Calculated properties

formula & space group & theory & result \\
\hline
MgPd$_3$Ti$_2$ & P4/mmm & SOGGA & volume of the conventional unit cell 90.42 Å³; number of atoms in the cell 6 \\
As$_3$CuMg$_4$ & P$\bar{6}$m2 & PBE & volume of the unit cell 175.3 Å³; number of formula units Z 1 \\